According to TM, WCo2Cu (I4/mmm, tetragonal) has a volume of the conventional unit cell of 93.18 Å³ and a number of formula units Z of 2.